## InBNP (P3m1)
r2SCAN+rVV10 results
unit cell volume: 59.14 Å³
number of atoms in the cell: 4

## CuVF6 (R-3)
PET-MAD-S 1.6+D3(BJ) (machine-learned potential) results
unit-cell volume (hexagonal axes): 277.6 Å³
number of atoms in the cell: 24
volume per atom: 11.57 Å³

## IrRhPt2 (P3m1)
PBEsol results
cell volume: 57.80 Å³
number of formula units Z: 1

## PdRuIr₂Te₈ (P1̄, No. 2)
r2SCAN+rVV10 results
conventional cell volume (Z = 3): 865.4 Å³
volume per atom: 24.04 Å³

## AgAlZr2O6 (Pmm2)
r2SCAN results
unit cell volume: 134.2 Å³
number of atoms in the cell: 10
volume per atom: 13.42 Å³

## TaWTi₂Si₄ (Pmm2, No. 25)
PET-OMat-S (machine-learned potential) results
unit cell volume: 122.1 Å³
number of formula units Z: 1

## SnAs₂S₄ (Pnma, No. 62)
PBE results
unit cell volume (Z = 4): 656.8 Å³
volume per atom: 23.46 Å³

## Al₂SiTe (P3̄m1, No. 164)
r2SCAN results
cell volume V (8 atoms): 213.4 Å³
volume per atom: 26.68 Å³

## Kr (Im3̄m, No. 229)
HSE06+D3 results
remark: doubtful: two programs disagree under rVV10
cell volume: 110.8 Å³
number of atoms in the cell: 2

## NbWGe₂Si₂ (Amm2, No. 38)
r2SCAN results
volume of the unit cell (12 atoms): 177.5 Å³
volume per atom: 14.79 Å³

## rhombohedral NdOF
r2SCAN results
cell volume (hexagonal axes, 18 atoms): 268.7 Å³
volume per atom: 14.93 Å³

## MgZr3C (Pm-3m)
LDA results
unit cell volume: 92.70 Å³
number of formula units Z: 1

## Ba3YRuO6 (R-3c)
r2SCAN results
volume of the conventional unit cell (hexagonal axes, 66 atoms): 1069 Å³

## SrCuTiH6 (F-43m)
PBEsol results
unit cell volume: 406.1 Å³
number of formula units Z: 4
volume per atom: 11.28 Å³

## WRuRhPt (Pmmm, No. 47)
PBEsol results
unit cell volume: 56.90 Å³
number of formula units Z: 1

## Ca6Cu6AsP3Sb2 (P-6)
r2SCAN results
unit cell volume: 344.0 Å³
number of formula units Z: 1

## Mo (Im-3m)
revPBE results
unit cell volume: 31.88 Å³
number of atoms in the cell: 2

## AlMoIrRh (Pmmm, No. 47)
r2SCAN results
unit cell volume (4 atoms): 57.70 Å³

## KMnCO₃F (P6̄m2, No. 187)
r2SCAN results
remark: not the ground state
cell volume V: 91.14 Å³
number of atoms in the cell: 7

## LuAu5 (F-43m)
r2SCAN results
unit-cell volume: 459.5 Å³
number of atoms in the cell: 24

## ordered NbSe₀.₇₅S₀.₂₅ (P6̄m2, No. 187)
PET-OMat-S (machine-learned potential) results
volume of the conventional unit cell: 140.7 Å³
number of atoms in the cell: 8

## Ti₂TaVN₆ (P4mm, No. 99)
r2SCAN results
conventional cell volume (Z = 1): 107.8 Å³

## CdSiO₃ (R3̄, No. 148)
r2SCAN results
unit-cell volume (hexagonal axes, 30 atoms): 312.3 Å³
volume per atom: 10.41 Å³

## rock-salt SnP
PET-OMAD-S (machine-learned potential) results
unit cell volume (Z = 4): 167.3 Å³
volume per atom: 20.92 Å³